Computed values

P-3m1 BaMg2As2(10-11) on top of I-42m Cu2CdSiTe4(001) | r2SCAN+rVV10 | interface separation energy 0.696 J/m2 | shortest film–substrate distance 2.37 angstrom | interface dipole barrier -0.868 eV
Pca21 ZrO2(100) on top of Pna21 MgSiN2(010) | r2SCAN+rVV10 | interface separation energy 3.38 J/m2 | shortest film–substrate distance 1.66 angstrom | interface dipole barrier 1.07 eV
Fm-3m NaCl(110) on top of I4/mmm Bi2O2Se(103) | r2SCAN+rVV10 | interface separation energy 0.470 J/m2 | shortest film–substrate distance 2.28 angstrom | interface dipole barrier -0.603 eV
Fm-3m Pt(110) on I41/a CaWO4(101), fit 4 | r2SCAN+rVV10 (remark: this method failed a lab check: work of separation) | interface separation energy 0.895 J/m2
PdCoO2(01−11)–In(101) interface | r2SCAN+rVV10 (remark: this method failed its lab check) | work of interfacial separation per unit area 2.09 J/m2 | adhesion energy W_ad (capped at twice the metal's surface energy) 1.03 J/m2 | Young's contact angle 0 deg
Pm-3m PrB6(111) on R-3m B6As(0001) | r2SCAN+rVV10 (remark: this method failed a lab check: work of separation) | interface separation energy 2.28 J/m2
ThO2(110)–Ni(111) interface | r2SCAN+rVV10 (remark: this method failed a lab check: a work of adhesion's change between two substrates) | work of interfacial separation per unit area 1.25 J/m2 | adhesion energy W_ad (capped at twice the metal's surface energy) 1.25 J/m2 | Young's contact angle 120 deg; vs experiment: Ni on ThO2: work of adhesion 1.1 J/m² (1473 K, solid metal, equilibrium particle profile)
P42/mnm MgSb2O6(100) on Pm-3m BaZrO3(100) | r2SCAN+rVV10 | interface separation energy 1.38 J/m2 | shortest film–substrate distance 1.89 angstrom | interface dipole barrier 1.93 eV
P21/c La2SiO5(010) on top of I4/mmm Ca4P2O(001), lattice match 2 | r2SCAN+rVV10 | interface separation energy 0.978 J/m2 | shortest film–substrate distance 2.17 angstrom | interface dipole barrier -0.769 eV
F-43m CdSe(111)A on top of P63/mmc MoS2(0001) | r2SCAN+rVV10 | interface separation energy 0.35 J/m2 | shortest film–substrate distance 3.17 angstrom | interface dipole barrier 0.14 eV
P63/mmc Ti3Al(0001) on top of Fm-3m CaF2(111) | r2SCAN+rVV10 (remark: this method failed a lab check: work of separation) | interface separation energy 0.96 J/m2
Pm-3m FeRh(100) on R-3m Sr2NI(11-20) | r2SCAN+rVV10 (remark: this method failed a lab check: work of separation) | interface separation energy 1.26 J/m2
SrMoO4(001)–CuZn(110) interface | r2SCAN+rVV10 (remark: this method failed a lab check: a work of adhesion's change between two substrates) | work of interfacial separation per unit area 0.53 J/m2 | adhesion energy W_ad (capped at twice the metal's surface energy) 0.53 J/m2 | Young's contact angle 132 deg
I4/mmm TiAl3(001) on top of P6/mmm SrPd5(0001) | r2SCAN+rVV10 | interface separation energy 5.00 J/m2 | shortest film–substrate distance 2.46 angstrom | Φ(TiAl3) − Φ(SrPd5) -0.78 eV
Ama2 Sr2GeSe4(100) on top of F-43m LiAlGe(110), lattice match 2 | r2SCAN+rVV10 | interface separation energy 0.780 J/m2 | shortest film–substrate distance 2.47 angstrom | interface dipole barrier -1.45 eV
Ni2Si(210)–Rh(111) interface | r2SCAN+rVV10 (remark: this method failed its lab check) | work of interfacial separation per unit area 4.37 J/m2 | adhesion energy W_ad (capped at twice the metal's surface energy) 4.37 J/m2 | Young's contact angle 50 deg
P4/nmm SnO(001) on top of Pm-3m SrTiO3(100) | r2SCAN+rVV10 | interface separation energy 0.579 J/m2 | shortest film–substrate distance 3.03 angstrom | interface dipole barrier -1.05 eV
Im-3m Ra(100) on top of Im-3m W(100), lattice match 3 | r2SCAN+rVV10 | interface separation energy 1.46 J/m2 | shortest film–substrate distance 3.08 angstrom | Φ(Ra) − Φ(W) -2.08 eV
Fm-3m Li3Sb(110) on top of P213 OsSi(110) | r2SCAN+rVV10 | interface separation energy 2.02 J/m2 | shortest film–substrate distance 2.46 angstrom | interface dipole barrier -1.68 eV
P21/m HfTe3(001) on top of P63/mcm Sc5Ge3(10-10) | r2SCAN+rVV10 | interface separation energy 2.04 J/m2 | shortest film–substrate distance 2.80 angstrom | Φ(HfTe3) − Φ(Sc5Ge3) 1.74 eV
Pm-3m NiAl(110) on top of P213 ZrOS(110) | r2SCAN+rVV10 (remark: this method failed a lab check: work of separation) | interface separation energy 1.22 J/m2
Pbca HfO2(010) on top of C2/c BiVO4(010) | r2SCAN+rVV10 | interface separation energy 2.43 J/m2 | shortest film–substrate distance 2.13 angstrom | interface dipole barrier -0.26 eV
P63/mmc InGaO3(0001) on top of R-3m Ba3V2O8(0001) | r2SCAN+rVV10 | interface separation energy 0.250 J/m2 | shortest film–substrate distance 2.94 angstrom | interface dipole barrier -0.427 eV
PtSi(011)–Ce(111) interface | r2SCAN+rVV10 (remark: this method failed its lab check) | work of interfacial separation per unit area 3.27 J/m2 | adhesion energy W_ad (capped at twice the metal's surface energy) 2.87 J/m2 | Young's contact angle 0 deg